First-principles data

1. SnNb4B3 (P6_3/mmc): r2SCAN meta-GGA Nb 4d PDOS at E_F (states/eV/Nb atom) 0.37, Sn 5s PDOS at E_F (states/eV/Sn atom) 0.006, Sn 5p PDOS at E_F (states/eV/Sn atom) 0.087, B 2p PDOS at E_F (states/eV/B atom) 0.058
2. Bi2Pd6P (Fm-3m): r2SCAN meta-GGA Pd 4d PDOS at E_F (states/eV/Pd atom) 0.17, Bi 6s PDOS at E_F (states/eV/Bi atom) 0.026, Bi 6p PDOS at E_F (states/eV/Bi atom) 0.39, P 3p PDOS at E_F (states/eV/P atom) 0.21
3. Ga4Co3Mn (P4/mmm): r2SCAN meta-GGA Mn 3d PDOS at E_F (states/eV/Mn atom) 0.62, Co 3d PDOS at E_F (states/eV/Co atom) 0.49, Ga 4s PDOS at E_F (states/eV/Ga atom) 0.015, Ga 4p PDOS at E_F (states/eV/Ga atom) 0.14
4. YbCoO2H2Cl2 (Pm): r²SCAN+U+rVV10 Yb 5d PDOS at E_F (states/eV/Yb atom) 0.056, Yb 4f PDOS at E_F (states/eV/Yb atom) 4.98, Co 3d PDOS at E_F (states/eV/Co atom) 1.57, O 2p PDOS at E_F (states/eV/O atom) 0.023, H 1s PDOS at E_F (states/eV/H atom) 0.002, Cl 3p PDOS at E_F (states/eV/Cl atom) 0.037
5. Ca3AgSn12 (P4/mmm): r2SCAN meta-GGA Ca 3d PDOS at E_F (states/eV/Ca atom) 0.26, Ag 4d PDOS at E_F (states/eV/Ag atom) 0.068, Sn 5s PDOS at E_F (states/eV/Sn atom) 0.063, Sn 5p PDOS at E_F (states/eV/Sn atom) 0.33
6. Rb4RhAsCl12 (P4/mmm): r²SCAN+rVV10 Rh 4d PDOS at E_F (states/eV/Rh atom) 1.46, As 4s PDOS at E_F (states/eV/As atom) 0.65, As 4p PDOS at E_F (states/eV/As atom) 0.003, Cl 3p PDOS at E_F (states/eV/Cl atom) 0.23
7. PuSrI4 (C2/m): r²SCAN+rVV10 Sr 4d PDOS at E_F (states/eV/Sr atom) 0.007, Pu 6d PDOS at E_F (states/eV/Pu atom) 0.024, Pu 5f PDOS at E_F (states/eV/Pu atom) 0.55, I 5p PDOS at E_F (states/eV/I atom) 0.003
8. Mg6ZrBi (Amm2): r2SCAN meta-GGA Zr 4d PDOS at E_F (states/eV/Zr atom) 1.40, Bi 6s PDOS at E_F (states/eV/Bi atom) 0.017, Bi 6p PDOS at E_F (states/eV/Bi atom) 0.30
9. Al3NiZr (Pnma): r2SCAN meta-GGA Zr 4d PDOS at E_F (states/eV/Zr atom) 1.08, Ni 3d PDOS at E_F (states/eV/Ni atom) 0.25, Al 3p PDOS at E_F (states/eV/Al atom) 0.17
10. Li4Sr2PbSn (Pmm2): r2SCAN meta-GGA Sr 4d PDOS at E_F (states/eV/Sr atom) 0.11, Pb 6s PDOS at E_F (states/eV/Pb atom) 0.004, Pb 6p PDOS at E_F (states/eV/Pb atom) 0.17, Sn 5s PDOS at E_F (states/eV/Sn atom) 0.004, Sn 5p PDOS at E_F (states/eV/Sn atom) 0.14
11. Y2Mn2C3 (C2/m): r2SCAN meta-GGA Y 4d PDOS at E_F (states/eV/Y atom) 0.27, Mn 3d PDOS at E_F (states/eV/Mn atom) 0.61, C 2p PDOS at E_F (states/eV/C atom) 0.14
12. HfCoCuAl (P-3m1): r2SCAN meta-GGA Hf 5d PDOS at E_F (states/eV/Hf atom) 0.58, Co 3d PDOS at E_F (states/eV/Co atom) 0.59, Cu 3d PDOS at E_F (states/eV/Cu atom) 0.083, Al 3p PDOS at E_F (states/eV/Al atom) 0.42
13. GaAgCu14 (Amm2): r2SCAN meta-GGA Cu 3d PDOS at E_F (states/eV/Cu atom) 0.095, Ag 4d PDOS at E_F (states/eV/Ag atom) 0.052, Ga 4s PDOS at E_F (states/eV/Ga atom) 0.055, Ga 4p PDOS at E_F (states/eV/Ga atom) 0.47
14. MnNiTe4 (P2/m): r²SCAN+rVV10 Ni 3d PDOS at E_F (states/eV/Ni atom) 0.35, Mn 3d PDOS at E_F (states/eV/Mn atom) 0.25, Te 5s PDOS at E_F (states/eV/Te atom) 0.015, Te 5p PDOS at E_F (states/eV/Te atom) 0.43
15. Al3GaAu2 (P-4m2): r2SCAN meta-GGA Au 5d PDOS at E_F (states/eV/Au atom) 0.054, Ga 4s PDOS at E_F (states/eV/Ga atom) 0.039, Ga 4p PDOS at E_F (states/eV/Ga atom) 0.35, Al 3p PDOS at E_F (states/eV/Al atom) 0.30
16. InAg2La2 (P4/mbm): r2SCAN meta-GGA La 5d PDOS at E_F (states/eV/La atom) 1.09, La 4f PDOS at E_F (states/eV/La atom) 0.12, Ag 4d PDOS at E_F (states/eV/Ag atom) 0.048, In 5s PDOS at E_F (states/eV/In atom) 0.020, In 5p PDOS at E_F (states/eV/In atom) 0.61
17. Mo2Ni3Si (Amm2): r2SCAN meta-GGA Mo 4d PDOS at E_F (states/eV/Mo atom) 0.81, Ni 3d PDOS at E_F (states/eV/Ni atom) 0.75, Si 3p PDOS at E_F (states/eV/Si atom) 0.14
18. AgPt2Te3 (P-3m1): r2SCAN meta-GGA Ag 4d PDOS at E_F (states/eV/Ag atom) 0.025, Pt 5d PDOS at E_F (states/eV/Pt atom) 0.075, Te 5s PDOS at E_F (states/eV/Te atom) 0.006, Te 5p PDOS at E_F (states/eV/Te atom) 0.20
19. Rh5HfSi (P4/mmm): r2SCAN meta-GGA Hf 5d PDOS at E_F (states/eV/Hf atom) 0.43, Rh 4d PDOS at E_F (states/eV/Rh atom) 0.67, Si 3p PDOS at E_F (states/eV/Si atom) 0.24
20. ZnAu5Cu4 (P4/mmm): r2SCAN meta-GGA Cu 3d PDOS at E_F (states/eV/Cu atom) 0.10, Au 5d PDOS at E_F (states/eV/Au atom) 0.080, Zn 3d PDOS at E_F (states/eV/Zn atom) 0.006
21. La2GeSe (Pmmn): r²SCAN+rVV10 La 5d PDOS at E_F (states/eV/La atom) 0.12, La 4f PDOS at E_F (states/eV/La atom) 0.027, Ge 4s PDOS at E_F (states/eV/Ge atom) 0.001, Ge 4p PDOS at E_F (states/eV/Ge atom) 0.25, Se 4p PDOS at E_F (states/eV/Se atom) 0.025
22. La2Co12Si7 (P-6): r2SCAN meta-GGA La 5d PDOS at E_F (states/eV/La atom) 0.63, La 4f PDOS at E_F (states/eV/La atom) 0.084, Co 3d PDOS at E_F (states/eV/Co atom) 0.77, Si 3p PDOS at E_F (states/eV/Si atom) 0.28
23. SnGaBa2N (P2_1/m): r²SCAN+rVV10 Ba 5d PDOS at E_F (states/eV/Ba atom) 0.061, Ga 4s PDOS at E_F (states/eV/Ga atom) 0.001, Ga 4p PDOS at E_F (states/eV/Ga atom) 0.082, Sn 5s PDOS at E_F (states/eV/Sn atom) 0.001, Sn 5p PDOS at E_F (states/eV/Sn atom) 0.072, N 2p PDOS at E_F (states/eV/N atom) 0.040
24. Sc5BiSe4 (Immm): r2SCAN meta-GGA Bi 6s PDOS at E_F (states/eV/Bi atom) 0.007, Bi 6p PDOS at E_F (states/eV/Bi atom) 0.11, Sc 3d PDOS at E_F (states/eV/Sc atom) 1.01, Se 4p PDOS at E_F (states/eV/Se atom) 0.064
25. ZnAuPdMn (I-4m2): r2SCAN meta-GGA Mn 3d PDOS at E_F (states/eV/Mn atom) 0.45, Pd 4d PDOS at E_F (states/eV/Pd atom) 0.23, Au 5d PDOS at E_F (states/eV/Au atom) 0.090, Zn 3d PDOS at E_F (states/eV/Zn atom) 0.007
26. AgPd3Ba6 (P2_1/m): r2SCAN meta-GGA Ba 5d PDOS at E_F (states/eV/Ba atom) 0.73, Pd 4d PDOS at E_F (states/eV/Pd atom) 0.046, Ag 4d PDOS at E_F (states/eV/Ag atom) 0.021
27. Sc2AuZn (Fm-3m): r2SCAN meta-GGA Sc 3d PDOS at E_F (states/eV/Sc atom) 0.82, Au 5d PDOS at E_F (states/eV/Au atom) 0.11, Zn 3d PDOS at E_F (states/eV/Zn atom) 0.010
28. Bi4AuPd (P2_1/c): r²SCAN+rVV10 Pd 4d PDOS at E_F (states/eV/Pd atom) 0.23, Au 5d PDOS at E_F (states/eV/Au atom) 0.13, Bi 6s PDOS at E_F (states/eV/Bi atom) 0.047, Bi 6p PDOS at E_F (states/eV/Bi atom) 0.59
29. cubic ytterbium dihydride: r2SCAN meta-GGA Yb 5d PDOS at E_F (states/eV/Yb atom) 0.43, Yb 4f PDOS at E_F (states/eV/Yb atom) 2.88, H 1s PDOS at E_F (states/eV/H atom) 0.025
30. Co3La2 (Cmce): r2SCAN meta-GGA La 5d PDOS at E_F (states/eV/La atom) 0.66, La 4f PDOS at E_F (states/eV/La atom) 0.086, Co 3d PDOS at E_F (states/eV/Co atom) 0.46
31. AlNi3Y2 (P6_3/mmc): r2SCAN meta-GGA Y 4d PDOS at E_F (states/eV/Y atom) 0.64, Ni 3d PDOS at E_F (states/eV/Ni atom) 0.54, Al 3p PDOS at E_F (states/eV/Al atom) 0.87
32. ZnAuNi (Cm): r2SCAN meta-GGA Ni 3d PDOS at E_F (states/eV/Ni atom) 0.46, Au 5d PDOS at E_F (states/eV/Au atom) 0.068, Zn 3d PDOS at E_F (states/eV/Zn atom) 0.006